First-principles data

r²SCAN gives CoNi5 (Amm2) a magnetic moment per atom of 0.9 μB per atom.

r²SCAN predicts that Na3Th(PO4)(P2O7) (P-1) has a static dielectric constant of 11.

r2SCAN, for the best-conducting or the mean polarisation predicts that tetragonal Au$_{2}$CaSi$_{2}$ (#139) (remark: above a zero of ε1 at 2.22 eV that is too damped to count) has an energy of the lowest-lying plasmon mode for the most conducting or the mean polarization of 14.40 eV.

r²SCAN gives hexagonal SnCdNa$_{2}$ (#194) a Cd 4d PDOS at E$_{F}$ (states/eV/Cd atom) of 0.004, a Sn 5s PDOS at E$_{F}$ (states/eV/Sn atom) of 0.00 and a Sn 5p PDOS at E$_{F}$ (states/eV/Sn atom) of 0.16.

r²SCAN predicts that monoclinic K$_{2}$P$_{2}$O$_{5}$F$_{2}$ (#15) has a hull distance of 0.0 meV atom⁻¹, an atomisation energy per atom of 4.81 eV/atom and a calculated density of 2.49 g/cm³.

r2SCAN+rVV10 predicts that rhombohedral NaSbTeSe (#160) has an energy spacing of the two uppermost valence bands of 0.65 eV.

r²SCAN gives orthorhombic UInFeS$_{3}$ (#63) a calculated E$_{g}$ (insulating spin channel) of 2.05 eV.

r2SCAN+rVV10 gives ZrO$_{2}$(100) [P4$_{2}$/nmc] on top of InGaSb$_{2}$(100) [P$\bar{4}$m2] [zincblende (110)] a work of separation W$_{sep}$ of 0.89 J/m², a shortest interfacial contact distance of 1.83 Å and an interfacial dipole shift of -1.43 eV.